Calculated properties

r2SCAN meta-GGA predicts that Ba2RhGa2 (space group C2/m) has a volume-specific absorption cross-section σ_abs/V of a small sphere in H₂O (400–700 nm) of 24 μm²/μm³ and a volume-specific absorption cross-section σ_abs/V of a small sphere in H₂O (700–1350 nm) of 6.4 μm²/μm³.

r2SCAN meta-GGA gives GaRh2Y (space group P4/mmm) a real relative permittivity (n² − k²) at 633 nm of 4.0 and an optical dielectric constant (imaginary part, 633 nm) of 21.

rSCAN gives AlBeGaTe4 (space group I-4) (1/1 superlattice) (remark: doubtful: it includes the strain energy of another functional's geometry) a ΔEf of -0.49 eV atom⁻¹.

r2SCAN meta-GGA gives γ0-Li2MgO4Si an E_above_hull of 0.0 meV atom⁻¹, an E_coh per atom of 5.43 eV atom⁻¹ and a mass density of 2.59 g/cc.

r2SCAN meta-GGA gives FeIn2La6 (space group I4/mmm) an elastic constant C11 of 69.0 GPa, an elastic constant C12 of 19.0 GPa, an elastic constant C13 of 22.3 GPa, an elastic constant C33 of 54.4 GPa, an elastic constant C44 of 22.6 GPa and an elastic constant C66 of 15.0 GPa.

rev-vdW-DF2 gives In3GaAs2P2 (space group Pmm2) a ΔE_mix vs. Pmm2 In3GaP4 and Pmm2 In3GaAs4 of 6.266 meV atom⁻¹.

r2SCAN meta-GGA gives a self-trapped hole in BaTiO3 (space group C2221) a polaron stabilization energy of 0.67 eV, an Et − Ev of 1.95 eV and an energy cost of the lattice distortion of 1.28 eV.

r2SCAN+rVV10 predicts that C14H15ClO2S (space group P-1) has a C–H nearest-neighbor distance of 1.08 Å, a minimum C–C interatomic distance of 1.37 Å, a C–O nearest-neighbor distance of 1.37 Å, an O–S nearest-neighbor distance of 1.50 Å and a C–Cl nearest-neighbor distance of 1.74 Å.

HSE06+D3(BJ) gives Ga2Sb2Se3Te3 (space group P2/m) (applied [010]–[100] shear of +5.4%) a theoretical VBM–CBM gap of 0.00 eV.

N12 predicts that C2N2Ti3W (space group R-3m) has a density of states N(E) averaged over approximately EF ± 0.2 eV of 0.405 states/eV per atom.

r2SCAN meta-GGA gives Ag3Sr3Zn2 (space group Cmcm) a ħω_p of 3.31 eV, an rms Fermi velocity ⟨v_F²⟩^(1/2) of 4.41 ×10⁵ m/s, a ρ0λ product of 21.5 ×10⁻¹⁶ Ω m², a minimum plasma frequency of 2.52 eV, a plasma frequency along the direction where it is highest of 3.87 eV and a best-axis ρλ of 16.3 ×10⁻¹⁶ Ω m².

r2SCAN + spin-orbit coupling predicts that electrons in MgZnSe2 (space group Pmc21) has a 900 K Seebeck coefficient when doped to 1e+18 carriers per cubic centimeter of -421 μV/K, a 900 K Seebeck coefficient when doped to 1e+19 carriers per cubic centimeter of -230 μV/K and a 900 K Seebeck coefficient when doped to 1e+20 carriers per cubic centimeter of -83 μV/K.

r2SCAN+rVV10 gives NpRb3Se6Tl2 (space group C2/m) a Np–Se nearest-neighbor distance of 2.84 Å, a Tl–Se nearest-neighbor distance of 2.95 Å and a Rb–Se nearest-neighbor distance of 3.39 Å.

r2SCAN meta-GGA gives AlMg5Pd (space group P4/mmm) a Mg–Pd nearest-neighbor distance of 2.70 Å, a minimum Mg–Mg interatomic distance of 2.97 Å and a Mg–Al nearest-neighbor distance of 3.03 Å.

r2SCAN meta-GGA predicts that Ba3O9Ru2Zn (space group P-3m1) has an E_above_hull of 10 meV atom⁻¹, an E_coh per atom of 5.17 eV atom⁻¹ and a mass density of 6.97 g/cc.

r2SCAN meta-GGA predicts that LaPd4In2Al (space group R-3m) has an interband part of Im ε(ω) at a photon energy of 3 eV of 7.4 and an interband part of Im ε(ω) at a photon energy of 5 eV of 5.5.

r2SCAN meta-GGA predicts that a Schottky pair in CsI (CsCl-type) (remark: not checked against measurements) has a formation energy for non-interacting defects with full formal charges of 1.26 eV.

mBEEF gives Ga2GeO6Si (space group P31m) an effective mass of electrons of 0.32 m0.

r2SCAN meta-GGA gives LaZn17Zr (space group R3m) a minimum Zn–Zn interatomic distance of 2.53 Å, a Zr–Zn nearest-neighbor distance of 2.94 Å and a La–Zn nearest-neighbor distance of 3.14 Å.

r2SCAN meta-GGA gives F5OPm3S (space group Pm) an E(VB) − E(VB−1) of 0.00 eV.

r2SCAN meta-GGA gives In4Sn5 (space group C2/m) a color coordinate L* of 94, a CIELAB a* (+ red, − green) of -1, a CIE b* of -1 and a chroma in the CIE L*a*b* colour space of 2.

HSE06 hybrid DFT predicts that Cl2Eu2O3Si (space group I4/m) has a theoretical minimum direct energy gap of 3.04 eV.

r2SCAN+rVV10 predicts that K (110)/Ti-terminated Ti3AlC2 (0001) has a W_sep of 1.05 J/m2, an interfacial work of adhesion (bounded above by 2γ of the metal) of 0.26 J/m2, an equilibrium contact angle of 0 deg and an interlayer distance at the interface of 3.37 Å.

r2SCAN+U predicts that FeMn3O16P4 (space group Pm) has an elastic constant C44 of 20.7 GPa, an elastic constant C55 of 53.3 GPa, an elastic constant C66 of 22.2 GPa, an elastic constant C15 of -1.5 GPa, an elastic constant C25 of -4.4 GPa and an elastic constant C35 of -1.2 GPa.

r2SCAN with HSE06 band edges gives Sc vacancy in SrSc2F8 (space group C2/m) (remark: further charges may be stable) a charge-state transition level (2+/+) referenced to the VBM of 1.11 eV, a charge-state transition level (2+/+) under the CBM of 6.99 eV, a charge-state transition level (2-/3-) referenced to the VBM of 3.39 eV and a charge-state transition level (2-/3-) under the CBM of 4.72 eV.

r2SCAN+rVV10 predicts that KPPbS4 (space group Pnma) has an effective hole mass parallel to b of 1.7 m0, a c-axis hole effective mass of 5.0 m0 and an effective hole mass parallel to a of 18 m0.

PBEsol+D3(BJ) gives C2H10BN (space group P21/c) (P = 3 GPa) a theoretical VBM–CBM gap of 6.33 eV.

HSE06+D3 predicts that C4H9N (space group P21/c) (+4.5% shear strain between [100] and [010]) (remark: doubtful: the cell may not be fully relaxed) has an effective mass of electrons of 1.28 m0.

HSE06 hybrid DFT predicts that CoIn2O6Sn (space group R3) has a highest Co on-site moment magnitude within atom-centered spheres of 2.62 μB.

HSE06 hybrid DFT gives CaO6Sn2Sr (space group Pmn21) a theoretical minimum direct energy gap of 3.90 eV, a theoretical electronic band gap Eg with SOC included of 3.83 eV and a theoretical direct band gap with SOC of 3.91 eV.

MVS gives Al6Si5 (space group R-3c) (uniaxial [0001] strain of -1%) a hole eff. mass (directional harmonic avg.) of 0.380 m0.

r2SCAN + spin-orbit coupling predicts that Ac2AsH3 (space group C2/m) has a valence-band spin splitting of 0.00 meV, a k-linear spin-splitting coefficient of the valence band of 0.00 eV Å, a magnitude of the conduction-band spin splitting of 0.00 meV and a CB spin-splitting coefficient α of 0.00 eV Å.